First-principles data

Q: What does hybrid DFT (HSE06) give for AgGaS2 (Fdd2)?
A: The unit cell volume is 695.1 Å³ and the number of atoms in the cell is 32.

Q: What does DFT (PBEsol) give for AlInPSb (P3m1)?
A: The unit cell volume is 108.9 Å³ and the number of formula units Z is 1.